Calculated properties

We ran r2SCAN on LaCr4N4 (I4/m) and found that its cell volume per atom is 11.2 Å3/atom. We ran r2SCAN on Rb3Bi2ScO6 (P-3m1) and found that its cell volume per atom is 19.6 Å3/atom. When an α-W(100)/magnesium oxide (100) stack is calculated with r2SCAN+rVV10 (remark: this method failed a lab check: work of separation), the ideal work of separation is 0.96 J/m². We ran r2SCAN on Hf6CoSb2 (P-62m) and found that its elastic stiffness C11 is 235 GPa, its elastic stiffness C12 is 96.2 GPa, its elastic stiffness C13 is 83.8 GPa, its elastic stiffness C33 is 209 GPa and its elastic stiffness C44 is 94.8 GPa.